First-principles data

SrCa3Ni (Pmn2_1) | r2SCAN+rVV10 | reflectivity (450 nm) 60 % | reflectivity (550 nm) 66 % | reflectivity (633 nm) 69 % | reflectivity (650 nm) 69 %
TiNb2V (P4/mmm) | r²SCAN | reflectivity (450 nm) 57 % | reflectivity (550 nm) 52 % | reflectivity (633 nm) 52 % | reflectivity (650 nm) 53 %